Compound  Space group  System  Functional  Remark  Result
trigonal Hf₂FeCu₃Al₂  No. 156  -  r2SCAN  -  maximum ρλ over the transport axes 82.7 ×10⁻¹⁶ Ω m²
trigonal NaCuZrCl₆  No. 163  -  HSE06  -  calculated minimum vertical gap between the valence and conduction bands 2.72 eV; calculated band gap in the presence of spin-orbit coupling 2.68 eV
melilite-type Ba₂CuGe₂O₇  -  -  r2SCAN  -  rms atomic displacement of barium per Cartesian direction at 0 K 0.040 angstrom; rms atomic displacement of copper per Cartesian direction at 0 K 0.046 angstrom; rms atomic displacement of germanium per Cartesian direction at 0 K 0.038 angstrom; rms atomic displacement of oxygen per Cartesian direction at 0 K 0.065 angstrom
tetragonal Cu₅AuGa₂  No. 139  -  r2SCAN  metallic, and in good metals electrons carry most of the heat  electronic thermal conductivity κ_e at 300 K estimated using the Wiedemann-Franz law 100 W/m·K; B/G 3.92; longitudinal wave speed c_L 4.36 km s⁻¹; transverse acoustic velocity 1.90 km s⁻¹; average speed of sound 2.15 km s⁻¹; Debye characteristic temperature 272 K; lower limit of lattice thermal conductivity 0.82 W/m·K
monoclinic InSbS  No. 12  F substitutional on S (F_S)  r2SCAN+rVV10 with HSE06 band edges  further charges may be stable  no-phonon line energy for hole trapping by the defect in charge state -1 0.86 eV; lattice relaxation energy for hole capture by the -1 charge state 0.75 eV
NdP3O9  C2221  -  r2SCAN  -  mean Nd on-site force constant 217 N/m; mean P on-site force constant 1041 N/m; mean O on-site force constant 391 N/m
tetragonal LuAP  No. 140  electron transport  r2SCAN+SOC  -  maximum PF/τ at 300 K 3.7 ×10¹⁰ W/(m K² s); maximum PF/τ at 600 K 10 ×10¹⁰ W/(m K² s); maximum PF/τ at 900 K 18 ×10¹⁰ W/(m K² s)
Sr12Fe8O27  P-1  -  r2SCAN+U  -  Sr-4d N(E_F) per eV per Sr atom 0.004; Fe-3d N(E_F) per eV per Fe atom 0.10; O-2p N(E_F) per eV per O atom 0.099
HfWZn4  F-43m  -  r2SCAN  -  mean Bader atomic volume of hafnium 14.1 Å3; mean Bader atomic volume of tungsten 20.7 Å3; mean Bader atomic volume of zinc 13.3 Å3
α-alumina  No. 167  Si–O complex (Si_Al–Oᵢ)  HSE06  some electrons of Si_Al(-3) may be the host's own  pair binding energy (n-type limit, E_F = E_c, energy cost of separating the pair) -0.21 eV
TiCo2Ni6  C2/m  -  r2SCAN  -  mean Bader atomic volume of titanium 8.8 Å3; mean Bader atomic volume of cobalt 11.3 Å3; mean Bader atomic volume of nickel 11.4 Å3
rhombohedral ZnInPS  No. 160  (112̄0)-oriented surface, thickness t = 12.0 Å  PBEsol  -  surface energy σ 0.5 J m⁻²
monoclinic RbLi₂Be₂F₇  No. 14  -  r2SCAN  -  effective electron mass at 3° to the a direction 0.61 mₑ; electron effective mass along b 0.64 mₑ; m_e* at 3° from the ab-plane normal 0.65 mₑ
orthorhombic ZnAlON  No. 26  C substitutional on O (C_O)  HSE06  -  (+/0) defect level above the top of the valence band 0.64 eV; (+/0) defect level below the bottom of the conduction band 2.80 eV; (0/-) defect level above the top of the valence band 1.55 eV; (0/-) defect level below the bottom of the conduction band 1.89 eV; (-/2-) defect level above the top of the valence band 2.88 eV; (-/2-) defect level below the bottom of the conduction band 0.56 eV
monoclinic P₂S₇  No. 14  missing S atom (v_S), site 4e, (x, y, z) = (0.45, 0.1, 0.62), μ limit with the lowest defect E_form  r2SCAN+rVV10 with HSE06 band edges  further charges may be stable  formation energy with the Fermi level at midgap 0.60 eV
Fm-3m NaI(100) on F-43m Li2AgSb(110)  -  -  r2SCAN+rVV10  -  interfacial work of separation 0.390 J m⁻²; minimum distance across the interface d_min 2.80 angstrom; interface dipole Δ -1.45 eV
monoclinic Hg₃In₃As₂PSe₃  No. 8  +1.5% (010) biaxial strain  PBEsol  -  strain energy E_s 3.650 meV per atom; average in-plane stress (tensile positive) 1.413 GPa
monoclinic Pb₂Sn₂Te₃Se  No. 8  -  r2SCAN+rVV10  -  ΔH_f -0.4 eV/atom
monoclinic TlTbP₂Se₆  No. 4  -  r2SCAN  -  refractive index n_b (E ∥ b) 2.728; n for E ∥ (θ = 61° from z, φ = 180° from x) 2.728; n for E ∥ (θ = 29° from z, φ = 0° from x) 2.771
VWSe2Te2  P3m1  -  rVV10  -  mean atomic volume 24 Å³/atom
MnNi3  P63/mmc  -  r2SCAN  -  shear modulus 81.3 GPa; Young's modulus 213 GPa; Poisson's ratio σ 0.31; D_calc 8.54 g/cm^3; bulk modulus of elasticity 184 GPa; universal anisotropic index 0.29
monoclinic copper pyroarsenate  No. 15  -  PBEsol+D3(BJ)  not the ground state; doubtful: the moment doesn't fit the electron count, so bands are partly filled on this k-mesh  maximum atom-resolved spin moment 0.515 μ_B
triclinic WMo₂  No. 2  +3% (010) biaxial strain  r2SCAN+SOC  -  density of states within about 0.2 eV of the Fermi energy 0.529 states/eV per atom; strain energy E_s 40.90 meV per atom; average in-plane stress (tensile positive) 13.23 GPa
tetragonal lithium gallium selenide  No. 115  -  PBEsol  doubtful  static dielectric constant ε_0 9